DFT results

When intermetallic Ti3Cu2Pb3 (P-62m) is calculated with HISS, the cell volume V (8 atoms) is 149.3 Å³. We ran r2SCAN on thallium lead selenide (TlPbSe2) (I-42m) and found that its cell volume V is 455.7 Å³ and its number of atoms in the cell is 16. When alpha-quartz germanium dioxide is calculated with rigid-ion Morse (force field), the cell volume V is 149.6 Å³, the number of atoms in the cell is 9 and the volume per atom is 16.62 Å³. When beta-RbCrCl3 (C2/m) is calculated with PBEsol (remark: not the ground state), the cell volume V is 515.0 Å³ and the number of atoms in the cell is 20. We ran SCAN on intermetallic NbTi (Pm-3m) and found that its cell volume V (Z = 1) is 34.59 Å³. When BAlN2 (Pca2_1) is calculated with LDA, the cell volume V is 122.4 Å³, the number of atoms in the cell is 16 and the volume per atom is 7.650 Å³. When lithium hafnium germanide (Li2HfGe2) (I4/mmm) is calculated with PBEsol, the cell volume V is 158.8 Å³ and the number of atoms in the cell is 10. We ran r2SCAN+rVV10 on sodium zinc tin selenide (Na2ZnSnSe4) (C2) and found that its cell volume V (16 atoms) is 420.2 Å³ and its volume per atom is 26.26 Å³. We ran PBEsol on Zr2HfCN2 (I4/mmm) and found that its cell volume V (Z = 2) is 143.5 Å³. When Y2H2ClI3 (P3m1) is calculated with rVV10, the cell volume V (Z = 1) is 200.2 Å³ and the volume per atom is 25.02 Å³. We ran PW91 on intermetallic TiLi (P4/nmm) and found that its cell volume V is 73.26 Å³, its number of formula units Z is 2 and its volume per atom is 18.31 Å³. When PtGe4S2Se3 (R3m) is calculated with PBEsol, the cell volume V (hexagonal axes) is 579.4 Å³ and the number of formula units Z is 3. When alpha-TiO (C2/m) is calculated with r2SCAN, the cell volume V (20 atoms) is 214.0 Å³. We ran r2SCAN+rVV10 on cesium potassium indium bromide (CsK2In3Br6) (C2/m) and found that its cell volume V is 806.6 Å³, its number of atoms in the cell is 24 and its volume per atom is 33.61 Å³. We ran PBE on reidite (ZrSiO4) (I41/a) and found that its cell volume V (Z = 4) is 241.8 Å³. We ran PBEsol on intermetallic Ta4CuIrAl4 (Amm2) and found that its cell volume V is 308.4 Å³, its number of atoms in the cell is 20 and its volume per atom is 15.42 Å³.